Computed values

According to r²SCAN+D3(BJ)-ATM, a Hf dopant on a Ta site (site 2 of 2) in hexagonal O11SrTa4 (space group P6_322, hexagonal) (site fraction 1/8) has a ΔE_sub of 1.0 eV.